Computed values

| Formula | Space group | Method | Remark | Total spin moment per formula unit [μB] |
|---|---|---|---|---|
| MnAl2SnO6 | R3 | HISS | another spin order may be lower | 5.0 |
| AgO | #15 | r2SCAN+rVV10 | - | 0.00 |
| ScRu₃Si₂ | #191 | DFT-r2SCAN | the magnetic order is undecided | 0.95 |
| RuIr₃GaGe₃ | #146 | r2SCAN+rVV10 | - | 0.00 |